Computed values

compound	space group	functional	result
Zr4NbMo12SbO48	P3	r2SCAN+rVV10	conventional cell volume 994.0 Å³; number of atoms in the cell 66
trigonal Cu2GaO4Sc	P312, No. 149	SevenNet-0 (machine-learned potential)	volume of the conventional unit cell (24 atoms) 294.8 Å³; volume per atom 12.28 Å³
cubic BiO3Sc	Pm-3m, No. 221	PBEsol	conventional cell volume 65.34 Å³; number of atoms in the cell 5; volume per atom 13.07 Å³
rhombohedral OPSmZn	R-3m, No. 166	r2SCAN	unit cell volume (hexagonal axes, Z = 6) 414.0 Å³
Zr3Ni3PdAs4	Pm	r2SCAN	unit cell volume 184.4 Å³; number of formula units Z 1
AlC3Ta4 MAX phase	-	r2SCAN	volume of the conventional unit cell (Z = 2) 204.5 Å³
triclinic CoK4Mo3O12	P-1, No. 2	r2SCAN+U	unit cell volume (40 atoms) 701.2 Å³
tetragonal Ag2HgO4	I4_1/a, No. 88	PBEsol	unit cell volume (Z = 4) 355.3 Å³; volume per atom 12.69 Å³
rhombohedral Bi2LuV	R-3m, No. 166	r2SCAN+rVV10	volume of the unit cell (hexagonal axes, 12 atoms) 313.8 Å³
Mn3Ni3BiP2	P-6	SevenNet-l3i5 (machine-learned potential)	unit cell volume (Z = 1) 120.9 Å³
tetragonal C4HfNY4	I4/m, No. 87	GAM	unit cell volume 306.7 Å³; number of formula units Z 2
orthorhombic P2SiTa	Amm2, No. 38	rVV10	cell volume V (Z = 2) 130.5 Å³
tetragonal Ag8Al4Sr	I4/mmm, No. 139	r2SCAN	cell volume V 493.7 Å³; number of atoms in the cell 26
tetragonal Br2Ca3Fe2O5	I4/mmm, No. 139	r2SCAN+U	unit cell volume 386.2 Å³; number of formula units Z 2
rhombohedral AsLaSSr	R3m, No. 160	MACE-MPA-0 (machine-learned potential)	unit cell volume (hexagonal axes) 348.3 Å³; number of atoms in the cell 12; volume per atom 29.02 Å³
tetragonal scheelite BiO4V	-	PBE	unit cell volume (24 atoms) 314.7 Å³; volume per atom 13.11 Å³
delta-NNb	-	MS2	unit cell volume 85.04 Å³; number of formula units Z 4
monoclinic Hf5Ir	C2/m, No. 12	LDA	volume of the unit cell (12 atoms) 228.6 Å³
monoclinic CoNb2O6	C2/m, No. 12	r2SCAN+U	volume of the unit cell 414.4 Å³; number of atoms in the cell 36
Ti2Be3Zn	R-3m	r2SCAN	volume of the unit cell (hexagonal axes) 215.6 Å³; number of formula units Z 3; volume per atom 11.98 Å³
hexagonal C2RuTa3	P6_3/mmc, No. 194	MACE-MPA-0 (machine-learned potential)	volume of the unit cell (12 atoms) 155.7 Å³
tetragonal AlLiSe2	P-4m2, No. 115	rev-vdW-DF2	volume of the unit cell 90.62 Å³; number of atoms in the cell 4; volume per atom 22.66 Å³
rhombohedral Cd2SSe	R-3m, No. 166	HSE06	unit-cell volume (hexagonal axes) 259.8 Å³; number of formula units Z 3; volume per atom 21.65 Å³
tetragonal Br2Zn	I4_1/acd, No. 142	r2SCAN	unit cell volume 2999 Å³; number of atoms in the cell 96; volume per atom 31.24 Å³
orthorhombic Au4Ca2Pd5	Fmmm, No. 69	r2SCAN	unit-cell volume 881.8 Å³; number of atoms in the cell 44
Sc2GaAl2N5	R3m	SevenNet-0+D3(BJ) (machine-learned potential)	cell volume (hexagonal axes) 288.2 Å³; number of atoms in the cell 30
CoMoSi4	P4/mmm	PBEsol	volume of the unit cell (Z = 1) 74.75 Å³
tetragonal AlNi4Sc2Si3	P-4m2, No. 115	r2SCAN	cell volume V 139.1 Å³; number of formula units Z 1; volume per atom 13.91 Å³
monoclinic GeIrSe	P2_1/c, No. 14	r2SCAN+rVV10	conventional cell volume (12 atoms) 214.0 Å³
pyrite-type S2Zn	-	r2SCAN	unit cell volume (Z = 4) 210.7 Å³
cubic perovskite CaNbO3	-	PBEsol	cell volume 62.81 Å³; number of formula units Z 1
hexagonal B2Ru3Y	P6/mmm, No. 191	HSE12s	cell volume 76.87 Å³; number of atoms in the cell 6